We ran r2SCAN with HSE06 band edges on Al on the Zr site (Al$_{Zr}$) in orthorhombic Zr$_2$WO$_4$(PO$_4$)$_2$ [Pbcn, orthorhombic] (remark: further charges may be stable) and found that its acceptor level (0/-) above E$_v$ is 1.81 eV and its acceptor level (0/-) below E$_c$ is 3.47 eV. We ran r2SCAN with HSE06 band edges on P on O's site in YZnPO [R-3m] and found that its acceptor level (0/-) above E$_v$ is 0.02 eV and its acceptor level (0/-) below E$_c$ is 2.02 eV. We ran HSE06 on a native F interstitial (F$_{i}$) in monoclinic VOF$_3$ [P2$_1$/c, monoclinic] and found that its donor level (+/0) above E$_v$ is 2.52 eV, its donor level (+/0) below E$_c$ is 2.87 eV, its acceptor level (0/-) above E$_v$ is 3.00 eV and its acceptor level (0/-) below E$_c$ is 2.40 eV. We ran HSE06 on Mg on the In site (Mg$_{In}$) in tetragonal Sr$_2$InTaO$_6$ [I4/m, tetragonal] (remark: The perfect crystal gains by a distortion that a defect or a carrier set off in another calculation, so it is probably unstable at 0 K, and these numbers are for the undistorted form) and found that its transition level (+/-) above E$_v$ is 0.91 eV and its transition level (+/-) below E$_c$ is 4.99 eV.